the potassium rubidium zinc selenide KRbZnSe2 (#46) was studied in N12, where its unit cell volume (20 atoms) equals 614.6 Å³.
the Mn-Pt-Ni compound MnPtNi6 (#123) was studied in optB88-vdW, where its volume of the unit cell (Z = 1) equals 93.81 Å³ and its volume per atom equals 11.73 Å³.
the Mg-Zn-Sn compound Mg5ZnSn (#123) was studied in r2SCAN, where its conventional cell volume equals 152.2 Å³ and its number of atoms in the cell equals 7.
Within PBEsol, Ba8LaFe (P-3m1) is found to have a conventional cell volume of 974.8 Å³ and a number of formula units Z of 2.
Within r2SCAN, KIBr (#12) is found to have a unit cell volume (Z = 4) of 533.9 Å³.
K2CuTeCl2 (#129) was studied in rev-vdW-DF2, where its unit cell volume (12 atoms) equals 359.6 Å³.
TaNbTe4 (P-3m1) was studied in r2SCAN+D4, where its unit cell volume (12 atoms) equals 331.9 Å³ and its volume per atom equals 27.66 Å³.
the Hf-Ti-Cu compound HfTiCu (#129) was studied in HSE06, where its cell volume equals 102.6 Å³ and its number of formula units Z equals 2.